Computed values

Formula, Space group, Method, Result
kesterite-type Ag2ZnGeS4, -, r2SCAN, electron mass (in the ab plane) 0.20 m_e; electron mass (along c) 0.19 m_e
Rb3Li2UCl9, "P-3m1, no. 164", r2SCAN+U, electron mass (in the ab plane) 8.1 m_e; electron mass (along c) 34 m_e
Li5SiP3, "Cc, no. 9", r2SCAN, electron mass (at 4° from the normal to the ab plane) 0.97 m_e; electron mass (along b) 1.3 m_e; electron mass (at 4° from a) 3.0 m_e
AcZn2VN4, "I-42m, no. 121", r2SCAN, electron mass (in the ab plane) 1.5 m_e; electron mass (along c) 0.67 m_e
In3O3N, "R-3m, no. 166", r2SCAN, electron mass (in the ab plane) 0.17 m_e; electron mass (along c) 0.16 m_e
Rb2RuO2F4, C2/m, r2SCAN, electron mass (along b) 4.7 m_e; electron mass (normal to the ab plane) 20 m_e; electron mass (along a) 27 m_e
TlNpSe2Cl, "P21/m, no. 11", r2SCAN+rVV10, electron mass (along b) 3.6 m_e; electron mass (at 2° from c) 18 m_e; electron mass (at 2° from the normal to the bc plane) 38 m_e
CuCdF5, P-1, r2SCAN, electron mass (at 5° from c) 1.4 m_e; electron mass (at 13° from the normal to the ac plane) 12 m_e
CsRb2Cu3As2, "R-3m, no. 166", r2SCAN+rVV10, electron mass (in the ab plane) 0.40 m_e; electron mass (along c) 0.43 m_e
TlAgSeO4, "I-4, no. 82", r2SCAN, electron mass (in the ab plane) 3.7 m_e; electron mass (along c) 1.3 m_e
Na2HgGaF8, "Cmmm, no. 65", r2SCAN, electron mass (along a) 17 m_e; electron mass (along c) 22 m_e
Cu2MgMn4(PO4)6, "P1, no. 1", r2SCAN+U, electron mass (at 9° from [110]) 1.8 m_e; electron mass (at 10° from [1−10]) 2.6 m_e; electron mass (at 4° from the normal to the ab plane) 34 m_e
BaUP2S8, P42/mbc, r2SCAN+rVV10, electron mass (along c) 11 m_e
Li2TcO4, I-42d, r2SCAN, electron mass (in the ab plane) 2.7 m_e; electron mass (along c) 2.1 m_e
SrPd(SeO3)2, "C2/c, no. 15", r2SCAN, electron mass (along b) 1.4 m_e
ordered HfI1.5Br1.5, "P-62m, no. 189", r2SCAN+rVV10, electron mass (in the ab plane) 0.88 m_e; electron mass (along c) 3.2 m_e
Pb3WO6, "P21/c, no. 14", r2SCAN+rVV10, electron mass (normal to the ab plane) 1.3 m_e; electron mass (along b) 1.9 m_e; electron mass (along a) 2.2 m_e
Fr2NbF6, C2/m, r2SCAN, electron mass (at 2° from the normal to the bc plane) 30 m_e
K2Au(IO3)5, "Cmc21, no. 36", r2SCAN, electron mass (along a) 4.2 m_e; electron mass (along b) 4.6 m_e; electron mass (along c) 12 m_e
YCr2MoO6, R3, r2SCAN+U, electron mass (in the ab plane) 1.8 m_e; electron mass (along c) 1.9 m_e
KBrCl3, "P1, no. 1", r2SCAN+rVV10, electron mass (along [110]) 0.46 m_e
TlNpMoO6, "P-31c, no. 163", r2SCAN, electron mass (in the ab plane) 2.6 m_e; electron mass (along c) 16 m_e
C10H18O6, "P21/c, no. 14", r2SCAN+rVV10, electron mass (at 9° from c) 0.82 m_e; electron mass (along b) 0.96 m_e; electron mass (at 9° from the normal to the bc plane) 1.6 m_e
TaMoO4, "I41md, no. 109", r2SCAN+U, electron mass (in the ab plane) 0.82 m_e; electron mass (along c) 10 m_e